Calculated properties

Compound  Space group  Method  Result
La2ScSbTe6  Cm  MACE-MPA-0+D3(BJ) (machine-learned potential)  cell volume 690.4 Å³; number of formula units Z 2
As1 Hg1 P1  I2₁2₁2₁  mBEEF  cell volume V (Z = 4) 291.8 Å³
Al2 Au9 Ca3  Immm  r2SCAN meta-GGA  unit-cell volume 572.0 Å³; number of formula units Z 2
Bi4 Se5  P-3m1  r2SCAN meta-GGA  unit cell volume 830.0 Å³; number of formula units Z 3
Al2 Ir1 Mn2 Pt1 Ru2  P-4m2  r2SCAN meta-GGA  unit cell volume (Z = 1) 108.8 Å³; volume per atom 13.61 Å³
AlP3  R-3m  r2SCAN meta-GGA  unit-cell volume (hexagonal axes, Z = 6) 411.0 Å³
Li2 Ni3 O8 Sb1  R-3m  DFT (PBEsol)  unit cell volume (hexagonal axes) 423.0 Å³; number of atoms in the cell 42
C4 Na3 Pt2 Rb1  P-3m1  r2SCAN+rVV10  volume of the unit cell (20 atoms) 407.8 Å³